First-principles data

At the r²SCAN level, BeCN2 (No. 119) (+3% biaxial strain parallel to (001)) shows a (001) out-of-plane strain of -1.079 %.

According to PBEsol, GdBi2O4Cl (P4/mmm) (-3% biaxial strain in the (001) plane) has a (001) out-of-plane strain of 2.347 %.

At the r²SCAN level, RhNiTi4 (No. 123) (-1% biaxial strain parallel to (001)) shows a (001) out-of-plane strain of 1.178 %.

At the r²SCAN level, Sc4ZrAg (P4/mmm) (+2.4% biaxial strain in the (001) plane) shows a (001) out-of-plane strain of -2.863 %.